Computed values

crystal  symmetry  theory  remark  result
MgZrHg₂  P4/mmm  r2SCAN  -  unit cell volume (Z = 1) 82.52 Å³
NpPSe  P4/nmm  HSE06  -  unit cell volume 125.6 Å³; number of formula units Z 2; volume per atom 20.94 Å³
Be(N₃)₂  P4₂/m  r2SCAN+rVV10  -  unit cell volume (Z = 2) 181.6 Å³
Mg₁₆In₇SbP₈N₃₂  Cm  r2SCANh  -  unit cell volume (128 atoms) 1522 Å³
KRbCd₂Ir₂Cl₁₂  C2  PBEsol  -  unit cell volume 1024 Å³; number of formula units Z 2; volume per atom 28.45 Å³
AgAuCuTaTe4  P222  r2SCAN  -  unit cell volume (Z = 1) 240.8 Å³
LaIrRhSb₂  P4/nmm  r2SCAN  -  unit cell volume (Z = 2) 219.2 Å³
MgSnS₂  P4mm  rev-vdW-DF2  doubtful  unit cell volume (Z = 1) 98.19 Å³